First-principles data

Within DFT (r2SCAN), TiRhPtGa [I-4m2] (remark: metallic, and in good metals electrons carry most of the heat) is found to have a Pugh's ratio B/G of 2.61, a longitudinal wave velocity of 5.23 km/s, a sound velocity v_T (shear mode) of 2.64 km/s, a mean acoustic wave velocity of 2.95 km/s, a Debye temp. of 361 K and a glass limit of κ_lat of 0.98 W m⁻¹ K⁻¹.
Br5Ce2 [P21/m, monoclinic] was studied in r2SCAN+U, where its Pugh's ratio B/G equals 1.58, its longitudinal wave velocity equals 2.82 km/s, its sound velocity v_T (shear mode) equals 1.65 km/s, its mean acoustic wave velocity equals 1.83 km/s, its Debye temp. equals 170 K and its glass limit of κ_lat equals 0.33 W m⁻¹ K⁻¹.
Within r2SCAN+U, Cr2La2O7Sr [I4/mmm, tetragonal] is found to have a Pugh's ratio B/G of 1.78, a longitudinal wave velocity of 6.82 km/s, a sound velocity v_T (shear mode) of 3.87 km/s, a mean acoustic wave velocity of 4.30 km/s, a Debye temp. of 548 K and a glass limit of κ_lat of 1.5 W m⁻¹ K⁻¹.
AlBa2MoO6 [I4/mmm, tetragonal] was studied in r2SCAN+U, where its Pugh's ratio B/G equals 1.81, its longitudinal wave velocity equals 6.74 km/s, its sound velocity v_T (shear mode) equals 3.80 km/s, its mean acoustic wave velocity equals 4.23 km/s, its Debye temp. equals 542 K and its glass limit of κ_lat equals 1.5 W m⁻¹ K⁻¹.
Within DFT (r2SCAN), Hf2ZrCo3 [P4/mmm] (remark: metallic, and in good metals electrons carry most of the heat) is found to have a Pugh's ratio B/G of 1.85, a longitudinal wave velocity of 4.82 km/s, a sound velocity v_T (shear mode) of 2.70 km/s, a mean acoustic wave velocity of 3.01 km/s, a Debye temp. of 354 K and a glass limit of κ_lat of 0.89 W m⁻¹ K⁻¹.
WC-type HfS [P-6m2, hexagonal] was studied in DFT (r2SCAN) (remark: metallic, and in good metals electrons carry most of the heat), where its Pugh's ratio B/G equals 1.58, its longitudinal wave velocity equals 5.37 km/s, its sound velocity v_T (shear mode) equals 3.15 km/s, its mean acoustic wave velocity equals 3.49 km/s, its Debye temp. equals 403 K and its glass limit of κ_lat equals 0.98 W m⁻¹ K⁻¹.
Within DFT (r2SCAN), La2IrPd3Al4 [P-4m2] (remark: metallic, and in good metals electrons carry most of the heat) is found to have a Pugh's ratio B/G of 4.26, a longitudinal wave velocity of 4.33 km/s, a sound velocity v_T (shear mode) of 1.83 km/s, a mean acoustic wave velocity of 2.07 km/s, a Debye temp. of 229 K and a glass limit of κ_lat of 0.62 W m⁻¹ K⁻¹.
Within DFT (r2SCAN), NiIrB [Fdd2] (remark: metallic, and in good metals electrons carry most of the heat) is found to have a Pugh's ratio B/G of 3.15, a longitudinal wave velocity of 5.07 km/s, a sound velocity v_T (shear mode) of 2.39 km/s, a mean acoustic wave velocity of 2.69 km/s, a Debye temp. of 359 K and a glass limit of κ_lat of 1.1 W m⁻¹ K⁻¹.
Ge6Mg7Pr4 [C2/m, monoclinic] was studied in DFT (r2SCAN) (remark: metallic, and in good metals electrons carry most of the heat), where its Pugh's ratio B/G equals 1.37, its longitudinal wave velocity equals 5.05 km/s, its sound velocity v_T (shear mode) equals 3.07 km/s, its mean acoustic wave velocity equals 3.39 km/s, its Debye temp. equals 354 K and its glass limit of κ_lat equals 0.77 W m⁻¹ K⁻¹.
Ag3SbTe4 [Pmn21, orthorhombic] was studied in r2SCAN+rVV10, where its Pugh's ratio B/G equals 3.74, its longitudinal wave velocity equals 3.05 km/s, its sound velocity v_T (shear mode) equals 1.35 km/s, its mean acoustic wave velocity equals 1.53 km/s, its Debye temp. equals 143 K and its glass limit of κ_lat equals 0.32 W m⁻¹ K⁻¹.
Within DFT (r2SCAN), Rh2CoSb [I4/mmm] (remark: metallic, and in good metals electrons carry most of the heat) is found to have a Pugh's ratio B/G of 2.39, a longitudinal wave velocity of 5.33 km/s, a sound velocity v_T (shear mode) of 2.76 km/s, a mean acoustic wave velocity of 3.09 km/s, a Debye temp. of 377 K and a glass limit of κ_lat of 1.0 W m⁻¹ K⁻¹.
Ba2GaPSi [P21/m, monoclinic] was studied in r2SCAN+rVV10, where its Pugh's ratio B/G equals 2.03, its longitudinal wave velocity equals 3.64 km/s, its sound velocity v_T (shear mode) equals 1.98 km/s, its mean acoustic wave velocity equals 2.21 km/s, its Debye temp. equals 208 K and its glass limit of κ_lat equals 0.42 W m⁻¹ K⁻¹.